Simulation summary

formula & space group & functional & remark & total magnetic moment per formula unit [Bohr magnetons] \\
\hline
ReWS₂Se₂ & P6̄m2 & DFT (r2SCAN) & another spin order may be lower & 0.77 \\
K4CuInTe4 & I222 & r2SCAN+rVV10 & - & 0.00 \\
ferrous sulfide (FeS) & R3̄m & r2SCAN+rVV10 & the magnetic order is undecided & 0.00 \\
VMnFeMg & P4/nmm & DFT-PBEsol & doubtful; another spin order may be lower & 1.78 \\
Ti2PdAl3 & R-3m & DFT-PBEsol & another spin order may be lower & 1.31 \\
gold monoiodide (AuI) & P3̄1m & r2SCAN+rVV10 & - & 0.00 \\
NiCo₃Ta₂ & R3̄m & DFT (r2SCAN) & - & 5.27 \\
Y₂CaGe₂Te₂ & R3̄m & r2SCAN+rVV10 & - & 0.00 \\
CuLaAs₂ & Fmm2 & DFT (r2SCAN) & - & 0.00 \\
Ti₅Se & C2/m & DFT (r2SCAN) & - & 0.00 \\
Ir₂MnW & Pmma & DFT (r2SCAN) & - & 0.00 \\
hexagonal SrNiO3 & P63/mmc & r2SCAN+U & - & 0.00 \\
V₁₈Nb₁₈ZrScC₃₈ & R3̄ & DFT (r2SCAN) & - & 0.00 \\
Re₃WS₆Te₂ & P3m1 & rVV10 & another spin order may be lower & 0.76 \\
CsKP3 & Fmmm & DFT-PBE & - & 0.00 \\
Mn₂Ca₂SrO₆ & I4/mmm & PBE+U & - & 0.00 \\
Co₂LuB₂C & I4/mmm & DFT (r2SCAN) & - & 0.00 \\
wurtzite-derived zinc silicon nitride & - & DFT-PBE & - & 0.00 \\
V₆PS & Pm3̄ & DFT (r2SCAN) & - & 0.00 \\
Al₃GaZr₃Hf₂ & P6₃/mcm & DFT (r2SCAN) & - & 0.97 \\
SrIn4 & I4/m & DFT-PBEsol & - & 0.00 \\
In₂Tm₁₃ & C2/m & r2SCAN+rVV10 & 4f moments left out; the magnetic order is undecided & 0.00 \\
Ru₇Sc₄Ge₆ & Im3̄m & DFT (r2SCAN) & - & 0.00 \\
Rh₂NiSr₂ & Cmce & DFT-PBEsol & the magnetic order is undecided & 0.78 \\
C15 HfCo2 & Fd-3m & RPBE & - & 1.5 \\
CrMnSb₂O₈ & Cmmm & r2SCAN+U & - & 0.00 \\
UCa₂Tl₃S₆ & C2/m & r2SCAN+rVV10 & - & 0.00 \\
Ti₇Zr₅O₂₄ & Pc & DFT (r2SCAN) & - & 0.00 \\
Tm₁₆SbTe₂₆ & C2 & r2SCAN+rVV10 & 4f moments left out & 0.00 \\
Ru₂SiTe₄ & Fd3̄m & DFT (r2SCAN) & - & 0.00 \\
Cu6Ga4S9 & P1 & DFT (r2SCAN) & - & 0.00 \\
Ni3S2 & R32 & DFT (r2SCAN) & - & 0.00 \\